SrNiSi2 (R-3m); r2SCAN; bulk modulus B_0: 88 GPa